With GGA-PBEsol, we obtain for Pb3Si (P-4m2) a volume of the conventional unit cell (Z = 1) of 140.4 Å³ and a volume per atom of 35.10 Å³.